{"formula": "Zr11Ni4Au9", "sg": "#65", "xc": "r²SCAN", "E_f [eV/atom]": -0.6}
{"formula": "CaSrMgMoO6", "sg": "#216", "xc": "r²SCAN", "E_f [eV/atom]": -2.8}
{"formula": "VO2", "sg": "#14", "xc": "r²SCAN", "E_f [eV/atom]": -2.6, "experimental value": "formation enthalpy = -713.8 kJ/mol (monoclinic, 298 K)"}
{"formula": "NbVF6", "sg": "#148", "xc": "r2SCAN+rVV10", "E_f [eV/atom]": -3.2}
{"formula": "In5PAsSb3", "sg": "R3m", "xc": "r2SCAN+D4", "remark": "doubtful: it includes the strain energy of another functional's geometry", "E_f [eV/atom]": -0.2}
{"formula": "MgIrAgIn", "sg": "#215", "xc": "MS-PBEl", "remark": "doubtful: it includes the strain energy of another functional's geometry", "E_f [eV/atom]": -0.2}
{"formula": "CaGeN", "sg": "#129", "xc": "HSE06", "E_f [eV/atom]": -0.6}
{"formula": "Y2NiRh2Si3", "sg": "Amm2", "xc": "r²SCAN", "E_f [eV/atom]": -1.1}
{"formula": "Rb2Pt(CN)4", "sg": "#74", "xc": "r²SCAN", "E_f [eV/atom]": -0.3}
{"formula": "V1.25Ta0.75O5", "sg": "#15", "case": "random substitutional alloy", "xc": "r²SCAN", "E_f [eV/atom]": -2.7}
{"formula": "Ca2Si5N8", "sg": "#9", "xc": "r²SCAN", "E_f [eV/atom]": -1.4}
{"formula": "InPS4", "sg": "#82", "xc": "SCAN", "E_f [eV/atom]": -0.5}